At the PET-MAD-S 1.6 (machine-learned potential) level, Mg4La (space group I4/m) shows a c44 of 20.66 GPa, a Poisson's ratio ν_H in the Hill approximation of 0.256, a polycrystalline longitudinal elastic wave velocity v_l of 4.548 km/s, a transverse sound velocity v_t of the polycrystalline aggregate of 2.605 km/s and a Debye temperature from elastic constants of 290.2 K.
At the PET-OMat-S (machine-learned potential) level, YFeB2O6 (space group R-3) (remark: not the ground state) shows a c44 of 61.33 GPa, a Poisson's ratio ν_H in the Hill approximation of 0.306, a polycrystalline longitudinal elastic wave velocity v_l of 7.606 km/s, a transverse sound velocity v_t of the polycrystalline aggregate of 4.022 km/s and a Debye temperature from elastic constants of 609.0 K.
According to PET-MAD-S 1.6 (machine-learned potential), NaK2I3 (space group I4/mmm) has a c44 of 5.35 GPa, a Poisson's ratio ν_H in the Hill approximation of 0.254, a polycrystalline longitudinal elastic wave velocity v_l of 2.724 km/s, a transverse sound velocity v_t of the polycrystalline aggregate of 1.563 km/s and a Debye temperature from elastic constants of 150.4 K.